Computed values

With GFN1-xTB (tight binding), we obtain for Sn3Ge3Si4 in Imm2, No. 44 a cell volume (20 atoms) of 511.2 Å³.
With DFT-HSE06, we obtain for InAg6Sb in I4/mmm, No. 139 a cell volume of 312.9 Å³ and a number of atoms in the cell of 16.
Calculations on Pb4Se3Te in C2/m, No. 12 with DFT-HSE06 yield a cell volume of 489.8 Å³, a number of formula units Z of 2 and a volume per atom of 30.61 Å³.
Calculations on Fe2LaAs2 in I4/mmm, No. 139 with DFT-r2SCAN yield a cell volume of 189.1 Å³ and a number of atoms in the cell of 10.
With LAK, we obtain for HgCd2MgTe4 in P-42m, No. 111 a cell volume of 294.9 Å³, a number of formula units Z of 1 and a volume per atom of 36.86 Å³.
Calculations on Pb2Pt9Ta in P-3m1, No. 164 with revTPSS yield a cell volume of 196.3 Å³, a number of atoms in the cell of 12 and a volume per atom of 16.36 Å³.
Calculations on NaScSSe in R3m, No. 160 with DFT-HSE06 yield a cell volume (hexagonal axes) of 287.9 Å³, a number of formula units Z of 3 and a volume per atom of 23.99 Å³.
With DFT-PBEsol, we obtain for Cu2Mg3P2S in P4/mmm, No. 123 a cell volume of 126.1 Å³ and a number of atoms in the cell of 8.
With DFT-r2SCAN, we obtain for Ti7ZrSr8O24 in I4mm, No. 107 a cell volume of 980.8 Å³ and a number of formula units Z of 2.
With DFT-PBEsol, we obtain for IrLiGe in P4/nmm, No. 129 a cell volume of 98.34 Å³ and a number of atoms in the cell of 6.
Calculations on Se2S in C2, No. 5 with rVV10 (remark: doubtful: it relaxed to a cell whose proportions differ from the given one's by over 8%) yield a cell volume (6 atoms) of 154.9 Å³.
Calculations on Ta2TiSi2C5 in P3m1 with DFT-r2SCAN yield a cell volume of 124.0 Å³ and a number of atoms in the cell of 10.